Simulation summary

Formula & Space group & Theory & Result \\
\hline
strontium calcium titanium oxide SrCaTi$_2$O$_6$ & R3 & MS-B86bl & unit cell volume (hexagonal axes) 391.5 Å³; number of formula units Z 3 \\
lead magnesium tin telluride Pb$_2$MgSnTe$_4$ & R$\bar{3}$m & MACE-MPA-0 (machine-learned potential) & unit cell volume (hexagonal axes, Z = 3) 782.3 Å³ \\
Nb-Ag-Cu compound NbAgCu$_4$ & F$\bar{4}$3m & r²SCAN & cell volume V (Z = 4) 319.1 Å³; volume per atom 13.30 Å³ \\
Hf2GaZn3 & R-3m & PET-OMAD-S (machine-learned potential) & unit cell volume (hexagonal axes) 286.3 Å³; number of formula units Z 3 \\
rubidium stannate & Cmcm & r2SCAN+rVV10 & cell volume V (Z = 4) 450.5 Å³ \\
Zr-Cu-Ga compound ZrCuGa & F$\bar{4}$3m & r²SCAN & conventional cell volume 211.3 Å³; number of atoms in the cell 12 \\
Cd$_2$Be$_2$S$_3$Se & R3m & GGA-PBEsol & unit cell volume (hexagonal axes, 24 atoms) 477.0 Å³; volume per atom 19.88 Å³ \\
PbSn$_3$(PO$_4$)$_4$ & P2$_1$ & GGA-PBEsol & conventional cell volume (48 atoms) 639.4 Å³; volume per atom 13.32 Å³ \\
palladium phosphide PdP$_4$ & C2/c & r²SCAN & volume of the unit cell 346.2 Å³; number of formula units Z 4; volume per atom 17.31 Å³ \\
rhenium aluminum boride ReAlB$_4$ & P6/mmm & GGA-PBEsol & volume of the unit cell 50.76 Å³; number of formula units Z 1; volume per atom 8.460 Å³ \\
Al$_2$TeSe$_2$ & Cc & HSE06+D3 & cell volume V 508.6 Å³; number of formula units Z 4 \\
alpha-sodium metathioantimonite & - & r²SCAN & unit cell volume 389.8 Å³; number of atoms in the cell 16 \\